β-gallium oxide / vdW-DF-cx / conventional cell volume (20 atoms) 216.0 Å³
scandium aluminate (Cm, No. 8) / DFT-r2SCAN / cell volume 215.8 Å³ / number of formula units Z 4
La5ScIn2N2 (I4/mmm, No. 139) / r²SCAN+SOC / unit cell volume (20 atoms) 510.7 Å³ / volume per atom 25.54 Å³
La2Ni4AgSb3 (P-4m2) / DFT-r2SCAN / unit cell volume (Z = 1) 197.3 Å³
Ta3WSTe7 (Cm) / r²SCAN+rVV10 / unit-cell volume (24 atoms) 621.5 Å³
ordered Zn0.5Cd0.5S (P-4m2, No. 115) / DFT (LDA) / cell volume 84.85 Å³ / number of atoms in the cell 4
Li4SrBi2 (R-3m, No. 166) / DFT-HSE06 / conventional cell volume (hexagonal axes) 511.6 Å³ / number of atoms in the cell 21
Ag4TiTeS3 (Cm, No. 8) / DFT-HSE06 / cell volume V 437.4 Å³ / number of formula units Z 2 / volume per atom 24.30 Å³